[PBEsol] Rb₂AsAgCl₆ (No. 225): volume of the unit cell = 1063 Å³, number of atoms in the cell = 40
[r2SCAN] Y₂Pd₃AgSn₄ (No. 115): unit-cell volume (Z = 1) = 218.7 Å³, volume per atom = 21.87 Å³
[MACE-MPA-0 (machine-learned potential)] loellingite iron diarsenide: unit cell volume (Z = 2) = 89.30 Å³
[r2SCAN+rVV10] PdAu₅Zn₄ (No. 65): unit-cell volume = 308.1 Å³, number of atoms in the cell = 20
[r2SCAN] ScSnH (No. 187): volume of the conventional unit cell = 48.84 Å³, number of formula units Z = 1
[r2SCAN+rVV10] 4H-germanium: cell volume (8 atoms) = 180.8 Å³
[MACE-MPA-0 (machine-learned potential)] MnNiIrSn (No. 47): cell volume = 59.61 Å³, number of formula units Z = 1
[r2SCAN] Pt₂CuGe₃ (No. 115): unit cell volume (6 atoms) = 104.7 Å³
[r2SCAN+rVV10] MnHfH₆ (No. 166): unit-cell volume (hexagonal axes) = 155.8 Å³, number of atoms in the cell = 24
[r2SCAN] strontium yttrium ruthenate (No. 1): unit cell volume = 275.8 Å³, number of atoms in the cell = 20, volume per atom = 13.79 Å³
[r2SCAN] Cu₂HfS₂Se (No. 12): conventional cell volume (Z = 4) = 476.4 Å³, volume per atom = 19.85 Å³
[r2SCAN] Hf₃N (No. 182): conventional cell volume (8 atoms) = 139.0 Å³